{"compound": "BaCaAsBr", "space_group": "R-3m, #166", "method": "DFT-PBEsol", "conventional cell volume (hexagonal axes) [Å³]": 805.4, "number of atoms in the cell": 24}
{"compound": "NaCaTlSn", "space_group": "F-43m, #216", "method": "rev-vdW-DF2", "volume of the unit cell [Å³]": 439.4, "number of formula units Z": 4}
{"compound": "FePb2", "space_group": "I4/mcm, #140", "method": "PET-OMat-S (machine-learned potential)", "cell volume [Å³]": 271.8, "number of formula units Z": 4, "volume per atom [Å³]": 22.65}
{"compound": "Mg3ZnO4", "space_group": "P4/mmm, #123", "method": "PET-OMat-S (machine-learned potential)", "unit-cell volume [Å³]": 78.34, "number of formula units Z": 1, "volume per atom [Å³]": 9.792}
{"compound": "SrCaCuAl", "space_group": "Cm, #8", "method": "DFT-r2SCAN", "volume of the unit cell (Z = 2) [Å³]": 253.3}
{"compound": "wurtzite BeTe", "method": "DFT-HSE06", "unit cell volume [Å³]": 89.36, "number of atoms in the cell": 4}
{"compound": "TiCuAl4", "space_group": "P4/mmm, #123", "method": "r2SCAN+SOC", "unit cell volume (Z = 1) [Å³]": 107.7}
{"compound": "NbSi4C5", "space_group": "Imm2, #44", "method": "DFT-PBEsol", "volume of the unit cell (20 atoms) [Å³]": 220.4, "volume per atom [Å³]": 11.02}
{"compound": "Pr2NCl3", "space_group": "Ibam", "method": "DFT-r2SCAN", "volume of the conventional unit cell [Å³]": 582.2, "number of formula units Z": 4, "volume per atom [Å³]": 24.26}
{"compound": "SrPd2Si2", "space_group": "I4/mmm, #139", "method": "DFT-PBEsol", "unit cell volume [Å³]": 180.7, "number of atoms in the cell": 10, "volume per atom [Å³]": 18.07}
{"compound": "Sr2EuSnS4", "space_group": "P2/m", "method": "DFT-r2SCAN", "cell volume (Z = 1) [Å³]": 212.8, "volume per atom [Å³]": 26.60}
{"compound": "PtPBr", "space_group": "P3m1", "method": "PBE+D3(BJ)", "unit-cell volume [Å³]": 62.91, "number of formula units Z": 1, "volume per atom [Å³]": 20.97}
{"compound": "HfTiCo2B6", "space_group": "C2/m, #12", "method": "DFT-r2SCAN", "unit-cell volume (40 atoms) [Å³]": 345.5}
{"compound": "Hf5C4As", "space_group": "Immm, #71", "method": "DFT-r2SCAN", "unit cell volume (Z = 2) [Å³]": 278.5}
{"compound": "PtPdZn", "space_group": "I4mm, #107", "method": "PET-OMat-S (machine-learned potential)", "cell volume [Å³]": 88.87, "number of atoms in the cell": 6}
{"compound": "In2Ga2Te2SeS", "space_group": "Cm, #8", "method": "r2SCAN+D3(BJ)", "unit cell volume [Å³]": 467.5, "number of atoms in the cell": 16, "volume per atom [Å³]": 29.22}
{"compound": "V4N", "space_group": "Pm-3m, #221", "method": "DFT-r2SCAN", "volume of the unit cell [Å³]": 59.96, "number of formula units Z": 1}
{"compound": "K6MnCl8", "space_group": "Fm-3m, #225", "method": "PET-OMat-S (machine-learned potential)", "volume of the conventional unit cell [Å³]": 1976, "number of formula units Z": 4, "volume per atom [Å³]": 32.93}
{"compound": "La2HfZrO7", "space_group": "Imma", "method": "MACE-MPA-0 (machine-learned potential)", "unit cell volume (44 atoms) [Å³]": 637.8}
{"compound": "Nb5Si3", "space_group": "I4/mcm, #140", "method": "DFT-r2SCAN", "conventional cell volume (Z = 4) [Å³]": 515.5}
{"compound": "Co2Pt3Ni2", "space_group": "Cm, #8", "method": "EAM (force field)", "conventional cell volume (Z = 2) [Å³]": 174.7}
{"compound": "ReMnGe2", "space_group": "P2_1/c, #14", "method": "DFT-r2SCAN", "volume of the unit cell (Z = 4) [Å³]": 247.0}
{"compound": "BiSiF7", "space_group": "P2_1, #4", "method": "DFT-r2SCAN", "cell volume V [Å³]": 237.2, "number of atoms in the cell": 18, "volume per atom [Å³]": 13.18}
{"compound": "PtZr3S6Se2", "space_group": "R-3m, #166", "method": "DFT-PBEsol", "cell volume V (hexagonal axes) [Å³]": 800.5, "number of formula units Z": 3, "volume per atom [Å³]": 22.24}